Calculated properties

Within PBEsol, Na2FeO4 [Cmcm] is found to have a conventional cell volume of 380.3 Å³ and a number of formula units Z of 4.
Within PBE, tetragonal LaFe2Al2B [P4/mmm] is found to have a conventional cell volume of 91.62 Å³ and a number of atoms in the cell of 6.
rhombohedral HfTaCoNiSi2 [R3m] was studied in r2SCAN, where its conventional cell volume (hexagonal axes, Z = 3) equals 273.4 Å³.
triclinic SrK2SiS3Se [P1] was studied in HSE06, where its conventional cell volume (8 atoms) equals 217.8 Å³.
Within r2SCAN, monoclinic ScGa3O6 [Cm] is found to have a conventional cell volume (Z = 2) of 212.8 Å³.
Within PBEsol, Ba3GeS4O [R3m] is found to have a conventional cell volume (hexagonal axes) of 748.5 Å³ and a number of atoms in the cell of 27.
Within r2SCAN, orthorhombic Mg4OSe3 [Pmn2_1] is found to have a conventional cell volume of 345.1 Å³ and a number of atoms in the cell of 16.
Within r²SCANh, Cu12Cd6Sb2Si5Te11S12 [P1] is found to have a conventional cell volume (48 atoms) of 1131 Å³.
Within LAK, monoclinic ZnPbSn2S2Se2 [P2/m] is found to have a conventional cell volume (Z = 1) of 217.0 Å³.
rhombohedral AgAu3Ga4O8 [R-3m] was studied in MACE-MPA-0 (machine-learned potential), where its conventional cell volume (hexagonal axes) equals 607.1 Å³ and its number of atoms in the cell equals 48.
Within rev-vdW-DF2, MoSn2S5Se [Cm] is found to have a conventional cell volume of 401.9 Å³, a number of formula units Z of 2 and a volume per atom of 22.33 Å³.
Within SevenNet-l3i5 (machine-learned potential), Hf2TiMo9 [Immm] is found to have a conventional cell volume (24 atoms) of 397.3 Å³.
CsYS2 [R-3m] was studied in PBEsol, where its conventional cell volume (hexagonal axes, 12 atoms) equals 335.4 Å³.
rhombohedral Ti15TaS32 [R-3m] was studied in r2SCAN, where its conventional cell volume (hexagonal axes) equals 2844 Å³ and its number of atoms in the cell equals 144.
Within r2SCAN, hexagonal Hf6NiSi2 [P-62m] is found to have a conventional cell volume of 166.8 Å³, a number of atoms in the cell of 9 and a volume per atom of 18.53 Å³.
Within PBEsol, SnAsTe3 [P21/m] is found to have a conventional cell volume of 302.8 Å³ and a number of atoms in the cell of 10.